First-principles data

Q: What does PBEsol give for PdFe2Cu2Ni2 [No. 2]?
A: The unit cell volume (Z = 1) is 81.12 Å³.

Q: What does PBEsol give for Tl2HSI [No. 99]?
A: The unit cell volume is 139.3 Å³ and the number of atoms in the cell is 5.

Task: estimate the PBE+U result for Ag2CoGaF7 [Imma].
Answer: unit cell volume 612.5 Å³ and number of formula units Z 4

Q: What does PBEsol give for Pd4In3 [No. 139]?
A: The unit cell volume is 241.6 Å³ and the number of atoms in the cell is 14.